{"formula": "In6Al2P5As3", "sg": "P1", "case": "neutral In vacancy (site 2 of 6), 32-atom cell", "xc": "HSE06", "computed widest gap near the Fermi level [eV]": 0.676, "computed gap between filled and empty levels [eV]": 0.000}
{"formula": "CsH6AsC2Se2", "sg": "#15", "case": "neutral V_As defect, 48-atom cell", "xc": "DD-RSH-CAM", "computed widest gap near the Fermi level [eV]": 3.108, "computed gap between filled and empty levels [eV]": 3.108, "net spin moment of the cell [μB]": 1, "largest spin moment on one atom [μB]": 0.210}
{"formula": "chalcopyrite silver gallium telluride", "xc": "r2SCAN", "computed widest gap near the Fermi level [eV]": 0.740, "computed gap between filled and empty levels [eV]": 0.740, "measured": "band gap 1.32 eV (chalcopyrite, 298 K, direct)"}
{"formula": "La3O6Sc", "sg": "#38", "case": "neutral Sc_La defect (site 2 of 2), 30-atom cell", "xc": "HSE06", "computed widest gap near the Fermi level [eV]": 4.872, "computed gap between filled and empty levels [eV]": 4.872}
{"formula": "stannite Cu2SiTe4Zn", "sg": "#121", "case": "Se_Si defect, 1 in 4", "xc": "B1WC", "remark": "doubtful", "computed widest gap near the Fermi level [eV]": 0.774, "computed gap between filled and empty levels [eV]": 0.774, "measured": "undoped Cu2SiTe4Zn (stannite, I-42m): band gap 1.47 eV (300 K, direct)"}
{"formula": "post-perovskite sodium zinc fluoride", "xc": "HSE06", "computed widest gap near the Fermi level [eV]": 6.683, "computed gap between filled and empty levels [eV]": 6.683}
{"formula": "ordered Cd0.8Hg0.2S0.6Te0.4", "sg": "#8", "case": "neutral Hg_Cd defect (next to 3 S and 1 Te), 30-atom cell", "xc": "HSE06", "computed widest gap near the Fermi level [eV]": 0.334, "computed gap between filled and empty levels [eV]": 0.334}
{"formula": "Ag2CdGeTe4", "sg": "#82", "case": "neutral Cd_Ge defect, 32-atom cell", "xc": "HSE06", "remark": "doubtful", "computed widest gap near the Fermi level [eV]": 0.626}
{"formula": "AsGa4In2P5", "sg": "#146", "xc": "r2SCAN", "computed widest gap near the Fermi level [eV]": 1.234, "computed gap between filled and empty levels [eV]": 1.234}
{"formula": "hafnium germanate", "sg": "#15", "case": "Ag_Hf defect, 1 in 4", "xc": "PBEsol", "remark": "doubtful: it relaxed to a cell whose proportions differ from the given one's by over 8%", "computed widest gap near the Fermi level [eV]": 3.175, "computed gap between filled and empty levels [eV]": 0.000}
{"formula": "MnO6SrTe", "sg": "#149", "case": "neutral Kr_i defect, 27-atom cell", "xc": "r2SCAN0", "computed widest gap near the Fermi level [eV]": 4.114, "computed gap between filled and empty levels [eV]": 4.114, "net spin moment of the cell [μB]": 9, "largest spin moment on one atom [μB]": 2.855}
{"formula": "Mg5MnS6", "sg": "#12", "case": "Se_S defect (site 1 of 2), 16.7% Se", "xc": "MS2", "computed widest gap near the Fermi level [eV]": 2.134, "computed gap between filled and empty levels [eV]": 2.134}
{"formula": "rubidium hexafluorohafnate", "sg": "#164", "case": "Cs_Rb defect, 1 in 6", "xc": "r2SCAN0", "computed widest gap near the Fermi level [eV]": 10.87, "computed gap between filled and empty levels [eV]": 10.87}
{"formula": "KAgCl3 (potassium silver chloride)", "sg": "C2/c", "case": "Rb substitutional on K, 1 in 6", "xc": "HSE06", "remark": "doubtful: the cells may differ in a second way, such as a distortion that only some of them made, so their differences needn't come from the stated change", "computed widest gap near the Fermi level [eV]": 3.331, "computed gap between filled and empty levels [eV]": 0.452}
{"formula": "Al2Ga3N2P3", "sg": "#8", "xc": "HISS", "computed widest gap near the Fermi level [eV]": 1.271, "computed gap between filled and empty levels [eV]": 1.271}
{"formula": "AgBr6Cs2Cu", "sg": "#139", "case": "Ba_Cs defect, 25% Ba", "xc": "SCAN+rVV10", "remark": "doubtful", "computed widest gap near the Fermi level [eV]": 1.801}
{"formula": "OS2Y2", "sg": "#14", "xc": "DD-r2SCANH", "computed widest gap near the Fermi level [eV]": 4.115, "computed gap between filled and empty levels [eV]": 4.115}
{"formula": "chalcopyrite AgAlSe2", "sg": "I-42d", "case": "S substituting for Se, 1 in 16", "xc": "DD-r2SCANH", "computed widest gap near the Fermi level [eV]": 2.809, "computed gap between filled and empty levels [eV]": 2.809, "measured": "undoped AgAlSe2 (chalcopyrite, I-42d): band gap 2.55 eV"}